Hf$_{2}$Sn in P6$_{3}$/mmc, No. 194; PET-OMat-S (machine-learned potential) (remark: without LO-TO splitting); highest Γ-point phonon frequency: 179 cm⁻¹